Calculated properties

| Compound | Symmetry | Functional | Remark | Result |
|---|---|---|---|---|
| YIrZn | Cmcm | BEEF-vdW | - | volume of the conventional unit cell (12 atoms) 232.9 Å³ |
| In3Te3I | Pnma | r2SCAN+rVV10 | - | conventional cell volume 1020 Å³; number of formula units Z 4 |
| Nb2N3 | Pnma | DFT-r2SCAN | - | conventional cell volume (Z = 4) 199.8 Å³ |
| ScMgRhPt | F-43m | DFT-r2SCAN | - | volume of the conventional unit cell (Z = 4) 256.0 Å³ |
| SrMgCu2As2 | P-3m1 | DFT-r2SCAN | - | conventional cell volume (6 atoms) 114.6 Å³; volume per atom 19.10 Å³ |
| BaAl2 | Fd-3m | revTPSS | - | unit cell volume (24 atoms) 596.7 Å³; volume per atom 24.86 Å³ |
| Sr3Fe2O5 | Cmmm | SevenNet-l3i5 (machine-learned potential) | - | unit cell volume 297.1 Å³; number of atoms in the cell 20 |
| TaNi2In | Fm-3m | DFT-PBEsol | - | cell volume V (Z = 4) 226.9 Å³ |
| orthorhombic LaGaO3 | Pnma | PET-MAD-S 1.6 (machine-learned potential) | - | cell volume 235.8 Å³; number of formula units Z 4 |
| RbClF | I4/mmm | DFT-HSE06 | - | unit-cell volume (12 atoms) 308.6 Å³ |
| Pd12AlCd3 | Im-3m | DFT-r2SCAN | - | volume of the conventional unit cell (Z = 2) 499.7 Å³ |
| Li2ZnGe | P6_3/mmc | DFT-r2SCAN | - | unit-cell volume (Z = 2) 129.3 Å³; volume per atom 16.16 Å³ |
| Y5Ni2Bi | I4/mcm | DFT-PBE | - | unit cell volume (32 atoms) 804.8 Å³; volume per atom 25.15 Å³ |
| ScRh6C2Te2 | Pm | DFT-PBEsol | - | cell volume V (11 atoms) 165.6 Å³ |
| K2Mn4GeS3 | Amm2 | DFT-r2SCAN | - | unit cell volume (20 atoms) 451.0 Å³ |
| Zn2GaPN4 | I-4 | r2SCAN+rVV10 | - | volume of the conventional unit cell 168.3 Å³; number of formula units Z 2; volume per atom 10.52 Å³ |
| AuInGa2O6 | I4/mcm | DFT-r2SCAN | - | unit cell volume 438.4 Å³; number of atoms in the cell 40 |
| Hg2FeWO6 | P-1 | r2SCAN+U | - | unit cell volume (20 atoms) 334.6 Å³; volume per atom 16.73 Å³ |
| NbAs (niobium arsenide) | I4_1md | r2SCAN+rVV10 | - | volume of the conventional unit cell (8 atoms) 141.2 Å³ |
| ZrO2 (zirconia) | P4_2/nmc | rigid-ion Morse (force field) | doubtful: this method may have relaxed the cell to another structure than the given one | unit cell volume 66.04 Å³; number of atoms in the cell 6 |
| BaSiS3 | P2_12_12_1 | r2SCAN+rVV10 | - | unit-cell volume (20 atoms) 497.6 Å³ |
| Li2Ni3RuO8 | P1 | r2SCAN+U | - | unit cell volume 136.6 Å³; number of atoms in the cell 14 |
| silicon-I | - | SevenNet-0 (machine-learned potential) | - | cell volume V (8 atoms) 163.1 Å³ |
| AlBNP | P3m1 | DFT-PBE | - | unit cell volume 46.49 Å³; number of formula units Z 1 |